Calculated properties

Task: estimate the r²SCAN+U result for Mn3BaO4 (space group Pmmm).
Answer: cell volume (8 atoms) 106.6 Å³

Task: estimate the AM05 result for B2 cobalt aluminide (space group Pm-3m).
Answer: unit cell volume 22.48 Å³ and number of formula units Z 1

Task: estimate the DFT (r2SCAN) result for Mo3Ti2Si4 (space group P21/c).
Answer: unit cell volume 263.9 Å³ and number of atoms in the cell 18

Task: estimate the DFT-PBEsol result for NbCoGe (space group Pnma).
Answer: unit cell volume (12 atoms) 164.8 Å³ and volume per atom 13.74 Å³

Task: estimate the PBE+D3(BJ) result for Sn2SSe2Te (space group P3m1).
Answer: volume of the conventional unit cell 154.9 Å³ and number of formula units Z 1

Q: What does DFT (r2SCAN) give for WIrB (space group Pnma)?
A: The unit cell volume is 143.2 Å³, the number of formula units Z is 4 and the volume per atom is 11.93 Å³.

Task: estimate the DFT-PBEsol result for YGaBN3 (space group P3m1).
Answer: cell volume 68.53 Å³, number of formula units Z 1 and volume per atom 11.42 Å³

Task: estimate the rev-vdW-DF2 result for germanium difluoride (space group Pnma).
Answer: conventional cell volume 191.6 Å³ and number of formula units Z 4